Crystal & Symmetry & Case & Theory & Lowest optical phonon at the zone centre (negative if imaginary) [cm⁻¹] \\
\hline
cesium magnesium zinc arsenide (CsMgZn3As3) & Pmm2 & lattice parameters set to CsCdZn3As3 values & DFT-PBEsol & -49.92 \\